First-principles data

1. S1 Se1 Sn1 (Pmn21, orthorhombic), free-standing 2D crystal, 2 ML: PBE+D3(BJ) VBM depth below vacuum 6.11 eV
2. Bi1 Cl1 O2 Sr1(010) (Cmcm, orthorhombic): r2SCAN+rVV10 VBM depth below vacuum 6.11 eV
3. DyThAsS2 (Pnma), (100) surface: DFT-r2SCAN (remark: 4f levels left out) VBM depth below vacuum 5.34 eV
4. Ga1 In3 Se2 Te2 (Cm, monoclinic), free-standing 2D crystal, thickness 1 layer: DFT (LDA) (remark: doubtful) VBM depth below vacuum 5.71 eV
5. Pt1 Se4 Sn1, free-standing 2D crystal: DFT (LDA) VBM depth below vacuum 5.63 eV
6. Si1 Sn1(0001) (P-6m2, hexagonal), 7.0-Å-thick slab passivated with hydrogen: DFT-r2SCAN VBM depth below vacuum 4.64 eV
7. Ga2TeSe (P3m1), sheet, 1 layer: PBE+D3 (remark: doubtful) VBM depth below vacuum 5.49 eV
8. O5 Ta1 V1(010) (P21/m, monoclinic), slab thickness = 3.7 Å: DFT-r2SCAN VBM depth below vacuum 7.18 eV
9. GeSi2N4 (P21/m), (010) surface, 4.4 Å film: DFT-PBEsol VBM depth below vacuum 5.95 eV
10. C2 F1 Sc3(11-20) (P-3m1, trigonal), slab thickness = 6.6 Å: DFT-HSE06 VBM depth below vacuum 3.56 eV
11. phenacite-type trigermanium tetranitride(0001), slab thickness = 6.2 Å: DFT-PBE VBM depth below vacuum 6.19 eV
12. CdI2, Al substituting for Cd in a sheet, under +2.25% of biaxial strain in its plane, 25% Al: DFT-r2SCAN VBM depth below vacuum 4.54 eV
13. Li1 N2 Ta1(101) (I41/amd, tetragonal): DFT-r2SCAN VBM depth below vacuum 4.91 eV
14. Ge1 O4 Si1(100) (Pmn21, orthorhombic), slab thickness = 4.2 Å: DFT-PBEsol VBM depth below vacuum 7.26 eV
15. Nb1 Ni1 O4(001) (P2/c, monoclinic), slab thickness = 5.0 Å: DFT-PBEsol VBM depth below vacuum 6.65 eV
16. InSbTe3, sheet, two layers, turned 180°, Te over Sb: PBE+D3 (remark: doubtful) VBM depth below vacuum 4.29 eV
17. A-type scandium(III) oxide(0001), slab thickness = 16.7 Å: RPBE VBM depth below vacuum 6.57 eV
18. Bi1 Sb3 Te6 (Pm, monoclinic), free-standing 2D crystal, thickness 1 layer: DFT (LDA) VBM depth below vacuum 5.23 eV
19. Cl4 F3 Pb2 Tl1(001) (C2/m, monoclinic): r2SCAN+rVV10 VBM depth below vacuum 7.95 eV
20. Cl1 H4 Rb5(001) (I4/mmm, tetragonal), slab thickness = 6.2 Å: HSE06@PBE VBM depth below vacuum 4.33 eV
21. Bi1 Br5 I1 Sb1, free-standing 2D crystal: DFT (LDA) (remark: doubtful) VBM depth below vacuum 6.76 eV
22. h-magnesium monoxide(11-20) (P63/mmc, hexagonal), slab thickness = 10.5 Å: LAK VBM depth below vacuum 5.63 eV; vs lab value: MgO (Fm-3m): surface ionisation energy = 6.7 eV (MIES)
23. PtSSe, sheet: PBE+D3(BJ) (remark: doubtful) VBM depth below vacuum 6.32 eV
24. Hf2 S1 Se3 (P-3m1, trigonal), free-standing 2D crystal, thickness 1 layer: vdW-DF-cx VBM depth below vacuum 5.88 eV
25. villiaumite (sodium fluoride), (001) facet, slab thickness = 4.5 Å: HSE06@PBE VBM depth below vacuum 8.62 eV
26. HfPtSi (F-43m), (110) surface, 4.3 Å film: PW91 VBM depth below vacuum 3.77 eV
27. Mo1 Nb1 S4, free-standing 2D crystal: DFT-PBEsol VBM depth below vacuum 5.94 eV
28. Ge1 Si3(11-20) (P3m1, trigonal), 7.7-Å-thick slab passivated with hydrogen: DFT-PBEsol VBM depth below vacuum 4.81 eV
29. Ga3P2As (I-4m2), (100) surface, 3.9 Å film: DFT-PBE VBM depth below vacuum 5.19 eV
30. rock-salt MgSe (Fm-3m), (110) surface, 7.8 Å film: DFT-HSE06 VBM depth below vacuum 5.70 eV
31. magnesium tetrahydroaluminate, free-standing 2D crystal, isotropic in-plane strain of +1%: DFT-HSE06 VBM depth below vacuum 8.68 eV
32. rock-salt BaS (Fm-3m), (110) surface, 17.8 Å film: PBE0@PBE VBM depth below vacuum 4.87 eV; vs lab value: BaS (cubic, Fm-3m): surface ionisation energy = 4.9 eV (298 K, photoelectric threshold)